The Li interstitial in cubic Mg3P2 (Ia-3, no. 206) was studied in DFT-HSE06, where its donor level (+/0) above Ev equals 2.20 eV and its donor level (+/0) below Ec equals 0.04 eV.
Within PBE0, Ga on Mg's site next to Sc on Mg's site in MgO (Fm-3m) is found to have a transition level (2+/0) above Ev of 5.52 eV and an acceptor level (0/-) above Ev of 6.81 eV.
Within DD-RSH-CAM, Li on Ca's site in CaB2C2 (I4/mcm) is found to have an acceptor level (0/-) above Ev of 0.02 eV and an acceptor level (0/-) below Ec of 0.92 eV.
Al on Ti's site in amorphous SrTiO3 (mean over sites) was studied in DFT-r2SCAN (remark: the same calculation in HSE06 failed its lab check; a learned potential made the glass), where its acceptor level (0/-) above Ev equals 0.49 eV.
Within DFT-HSE06, N substituting for O in tetragonal SiO2 (I-42d, no. 122) is found to have a donor level (+/0) above Ev of 1.21 eV, a donor level (+/0) below Ec of 6.50 eV, an acceptor level (0/-) above Ev of 3.98 eV and an acceptor level (0/-) below Ec of 3.73 eV.
Within r2SCAN with HSE06 band edges, Sc vacancy in ZnSc2O4 (Fd-3m) is found to have a triple acceptor level (2-/3-) above Ev of 1.95 eV and a triple acceptor level (2-/3-) below Ec of 2.93 eV.
Sc substituting for Zr in monoclinic ZrO2 (P2_1/c, no. 14) was studied in DFT-HSE06 (remark: the host may rearrange around Sc_Zr(+1)), where its donor level (+/0) above Ev equals 0.34 eV and its donor level (+/0) below Ec equals 4.87 eV.
Within r2SCAN with HSE06 band edges, Cl substituting for O in tetragonal CaCrO4 (I4_1/amd, no. 141) is found to have a donor level (+/0) above Ev of 2.30 eV and a donor level (+/0) below Ec of 1.40 eV.
An O-site vacancy in triclinic Lu4Zr3O12 (P1, no. 1) (site at 0.57 0.12 0.46, multiplicity 1, Wyckoff letter a) was studied in DD-RSH-CAM (remark: further charges may be stable), where its double acceptor level (-/2-) above Ev equals 6.25 eV and its double acceptor level (-/2-) below Ec equals 0.98 eV.
Within r2SCAN with HSE06 band edges, the H interstitial in tetragonal AgCuHgSiS4 (I-4, no. 82) (remark: further charges may be stable) is found to have a transition level (+/-) above Ev of 1.35 eV and a transition level (+/-) below Ec of 0.11 eV.
Within r2SCAN+rVV10 with HSE06 band edges, a Te-site vacancy in orthorhombic CsErCdTe3 (Cmcm, no. 63) (Wyckoff site 8f, x = 0, y = 0.38, z = 0.54) (remark: further charges may be stable; 4f levels left out) is found to have a double donor level (2+/+) above Ev of 0.51 eV, a double donor level (2+/+) below Ec of 1.69 eV, a donor level (+/0) above Ev of 0.54 eV and a donor level (+/0) below Ec of 1.66 eV.
K on Ba's site in Ba3ZnON2 (P4/mmm) (site 1a at 0 0 0) was studied in DFT-HSE06, where its acceptor level (0/-) above Ev equals 0.00 eV and its acceptor level (0/-) below Ec equals 1.29 eV.
Within DFT-HSE06, N substituting for O in monoclinic GaAlO3 (on the 4i (0.5, 0, 0.24) site) is found to have a donor level (+/0) above Ev of 1.48 eV, a donor level (+/0) below Ec of 3.71 eV, an acceptor level (0/-) above Ev of 3.05 eV and an acceptor level (0/-) below Ec of 2.14 eV.
The Ge-O pair (Ge_Al–O_N) in AlN was studied in PBE0, where its transition level (2+/0) above Ev equals 3.44 eV and its transition level (0/2-) above Ev equals 5.74 eV.
Within r2SCAN with HSE06 band edges, Mg on Sb's site in Mg4Sb2O9 (P-3c1) (remark: further charges may be stable) is found to have a triple acceptor level (2-/3-) above Ev of 3.52 eV and a triple acceptor level (2-/3-) below Ec of 1.30 eV.
Al substituting for Si in monoclinic Ir3Si5 (P2_1/c, no. 14) (4e site (0.14, 0.11, 0.89)) was studied in DD-RSH-CAM, where its acceptor level (0/-) above Ev equals 0.01 eV and its acceptor level (0/-) below Ec equals 1.30 eV.
An In-on-Sr antisite defect in orthorhombic SrIn2S4 (Fddd, no. 70) (Wyckoff site 16f, x = 0.12, y = 0.37, z = 0.12) was studied in DD-RSH-CAM, where its donor level (+/0) above Ev equals 1.84 eV, its donor level (+/0) below Ec equals 1.99 eV, its acceptor level (0/-) above Ev equals 2.13 eV and its acceptor level (0/-) below Ec equals 1.70 eV.
Within DFT-HSE06, Li substituting for Be in wurtzite BeO (remark: further charges may be stable) is found to have a donor level (+/0) above Ev of 0.22 eV, a donor level (+/0) below Ec of 9.36 eV, an acceptor level (0/-) above Ev of 0.84 eV and an acceptor level (0/-) below Ec of 8.74 eV.
A Te-site vacancy in tetragonal Bi2O2Te (I4/mmm, no. 139) was studied in DFT-HSE06 (remark: further charges may be stable), where its double donor level (2+/+) above Ev equals 0.29 eV, its double donor level (2+/+) below Ec equals 0.00 eV, its donor level (+/0) above Ev equals 0.29 eV and its donor level (+/0) below Ec equals 0.00 eV.
Within DFT-HSE06, Li substituting for Zn in trigonal CaZn2Sb2 (P-3m1, no. 164) is found to have an acceptor level (0/-) above Ev of 0.00 eV and an acceptor level (0/-) below Ec of 0.50 eV.
Within DD-RSH-CAM, O on Cl's site in tetragonal BiOCl (P4/nmm) is found to have a triple donor level (3+/2+) above Ev of 0.20 eV, a triple donor level (3+/2+) below Ec of 3.86 eV, a double donor level (2+/+) above Ev of 0.84 eV, a double donor level (2+/+) below Ec of 3.22 eV, a donor level (+/0) above Ev of 1.39 eV and a donor level (+/0) below Ec of 2.67 eV.
Within DFT-HSE06, Sb substituting for Ge in α-cristobalite GeO2 is found to have a donor level (+/0) above Ev of 3.75 eV, a donor level (+/0) below Ec of 1.70 eV, an acceptor level (0/-) above Ev of 3.79 eV and an acceptor level (0/-) below Ec of 1.65 eV.
C substituting for O in two-layer pseudowollastonite (CaSiO3) (Wyckoff site 8f, x = 0.11, y = 0.31, z = 0.75) was studied in DFT-HSE06 (remark: further charges may be stable), where its acceptor level (0/-) above Ev equals 4.12 eV, its acceptor level (0/-) below Ec equals 2.42 eV, its double acceptor level (-/2-) above Ev equals 4.59 eV and its double acceptor level (-/2-) below Ec equals 1.95 eV.
Within DFT-HSE06, S substituting for N in cubic GaN (remark: further charges may be stable) is found to have a donor level (+/0) above Ev of 2.98 eV and a donor level (+/0) below Ec of 0.03 eV. Experimentally, GaN (P63mc) has a defect level below the conduction band of 48 meV (for S, donor, ion-implanted) and a defect level below the conduction band of 48 meV, or 0.048 eV (for S, donor, S-implanted and annealed, uncertainty 10 meV, temperature-dependent Hall).
Within DFT-HSE06, Zn on V's site in α-Zn2V2O7 (C2/c) is found to have a double donor level (2+/+) above Ev of 1.64 eV, a double donor level (2+/+) below Ec of 2.39 eV, a donor level (+/0) above Ev of 1.83 eV, a donor level (+/0) below Ec of 2.21 eV, an acceptor level (0/-) above Ev of 2.34 eV and an acceptor level (0/-) below Ec of 1.70 eV.
Within DFT-HSE06, Nb substituting for Zr in hexagonal SrZr6O2F22 (P6_3mc, no. 186) (Wyckoff site 6c, atomic coordinates 0.17, 0.83, 0.38) (remark: The perfect crystal gains by a distortion that a defect or a carrier set off in another calculation, so it is probably unstable at 0 K, and these numbers are for the undistorted form) is found to have a donor level (+/0) above Ev of 4.15 eV and a donor level (+/0) below Ec of 2.63 eV.
An O-site vacancy in monoclinic CaP2O6 (Cc, no. 9) (site at 0.16 0.22 0.65, multiplicity 4, Wyckoff letter a) was studied in r2SCAN with HSE06 band edges (remark: further charges may be stable), where its transition level (2+/0) above Ev equals 2.88 eV and its transition level (2+/0) below Ec equals 4.81 eV.
A Hg-on-Se antisite defect in trigonal ordered Mg0.5Hg0.5Se (P3m1, no. 156) (Wyckoff position 1b at (1/3, 2/3, 0.11)) was studied in r2SCAN+rVV10 with HSE06 band edges (remark: further charges may be stable), where its transition level (2+/0) above Ev equals 0.81 eV and its transition level (2+/0) below Ec equals 0.33 eV.
Within DD-RSH-CAM, O vacancy in Hf3ZrO8 (I-42m) (site 8i at 0.25 0.25 0.35) (remark: further charges may be stable) is found to have a transition level (2+/0) above Ev of 5.25 eV and a transition level (2+/0) below Ec of 1.97 eV.
S substituting for O in rutile TiO2 (P4_2/mnm, no. 136) was studied in r2SCAN with HSE06 band edges (remark: further charges may be stable), where its transition level (4+/0) above Ev equals 2.14 eV and its transition level (4+/0) below Ec equals 1.24 eV.
A Zn-on-Mg antisite defect in tetragonal Mg2HgZnS4 (I-42m, no. 121) was studied in r2SCAN with HSE06 band edges (remark: further charges may be stable), where its transition level (2+/0) above Ev equals 0.12 eV and its transition level (2+/0) below Ec equals 2.67 eV.
Within DFT-HSE06, S substituting for O in corundum-type In2O3 (R-3c, no. 167) (remark: further charges may be stable) is found to have a transition level (4+/2+) above Ev of 1.14 eV, a transition level (4+/2+) below Ec of 1.59 eV, a transition level (2+/0) above Ev of 1.36 eV and a transition level (2+/0) below Ec of 1.38 eV.